{"formula": "MoV2O7", "sg": "P2_13", "xc": "r2SCAN+U", "net magnetic moment [μB per formula unit]": 2.0}
{"formula": "BiTlRb2O3", "sg": "R3m", "xc": "r2SCAN", "magnetic moment [μB per formula unit]": 0.00}
{"formula": "Cu2Ba", "sg": "P6/mmm", "xc": "r2SCAN", "net moment [μB/formula unit]": 0.00}
{"formula": "Cu2LaO4", "sg": "C2/m", "xc": "r2SCAN+U", "net magnetic moment [μB per formula unit]": 0.00}
{"formula": "double perovskite CrCa2SbO6", "xc": "HSE06", "magnetic moment [μB/formula unit]": 3.0}
{"formula": "SnCu8", "sg": "I4/mmm", "xc": "r2SCAN", "net moment [μB/formula unit]": 0.00}
{"formula": "AlCo3Mn2", "sg": "Cmmm", "xc": "HSE06", "total spin moment per formula unit [μB]": 10.71}
{"formula": "InGe2TaO8", "sg": "C2/c", "xc": "r2SCAN", "total spin moment per formula unit [μB]": 0.00}
{"formula": "TiFe", "sg": "Pm-3m", "xc": "rVV10", "total magnetic moment [μB/formula unit]": 0.00}
{"formula": "TaVO4", "sg": "Pmc21", "xc": "LDA", "remark": "another spin order may be lower", "magnetic moment [μB/formula unit]": 2.01}
{"formula": "MgPt2Ni", "sg": "I4/mmm", "xc": "r2SCAN", "net moment per formula unit [μB]": 1.36}
{"formula": "Ru3MgTm4", "sg": "Im-3m", "xc": "r2SCAN", "remark": "4f moments left out", "net moment per formula unit [μB]": 0.00}
{"formula": "L12 Al3Lu", "xc": "r2SCAN", "magnetic moment per formula unit [μB]": 0.00}
{"formula": "TiSc3Mg2S8", "sg": "R-3m", "xc": "HSE06", "remark": "the magnetic order is undecided", "total magnetic moment [μB/formula unit]": 1.00}
{"formula": "SiNHCl7", "sg": "P1", "xc": "r2SCAN+rVV10", "net moment [μB/formula unit]": 0.00}
{"formula": "Rb2Hf3O8", "sg": "P-1", "xc": "HSE06", "magnetic moment per formula unit [μB]": 0.00}